{"compound": "BaCaAsI", "space_group": "Pmm2", "method": "DFT-PBEsol", "cell volume V [Å³]": 184.8, "number of atoms in the cell": 4, "volume per atom [Å³]": 46.19}
{"compound": "Hg3SSeTe2Zn", "space_group": "Amm2, orthorhombic", "method": "PBE0", "cell volume V [Å³]": 473.4, "number of atoms in the cell": 16}
{"compound": "Fe2O4Yb", "space_group": "R-3m, rhombohedral", "method": "r²SCAN+D3", "cell volume V (hexagonal axes) [Å³]": 253.9, "number of atoms in the cell": 21}
{"compound": "TaTiW2", "space_group": "F-43m, cubic", "method": "MACE-MPA-0 (machine-learned potential)", "cell volume V [Å³]": 266.4, "number of formula units Z": 4, "volume per atom [Å³]": 16.65}
{"compound": "MnNaO6Si2", "space_group": "C2/c, monoclinic", "method": "r²SCAN+U+rVV10", "cell volume V (40 atoms) [Å³]": 421.2}
{"compound": "P3W2", "space_group": "C2/m, monoclinic", "method": "DFT-PBEsol", "cell volume V [Å³]": 303.1, "number of atoms in the cell": 20}
{"compound": "CuNbRb2Te4", "space_group": "C2, monoclinic", "method": "r²SCAN+rVV10", "cell volume V [Å³]": 575.8, "number of formula units Z": 2}
{"compound": "Ge2S3Sb", "space_group": "P21/m, monoclinic", "method": "r²SCAN+rVV10", "cell volume V (12 atoms) [Å³]": 282.2}